DFT results

crystal  space group  case  theory  remark  result
SrGaAlS4  P4/nbm  S vacancy  r2SCAN with HSE06 band edges  further charges may be stable  ε(2+/0) − Ev 1.56 eV; Ec − ε(2+/0) 2.19 eV
ZrCl4  P2/c  -  optB86b-vdW  -  total magnetic moment per atom 0.0 μ_B/atom